Formula	Space group	Method	Result
Ag₅Te₂S	C2/c	PBEsol	cell volume V (Z = 4) 763.0 Å³; volume per atom 23.84 Å³
B2 AuMg	Pm-3m	BLYP	cell volume V (Z = 1) 37.08 Å³; volume per atom 18.54 Å³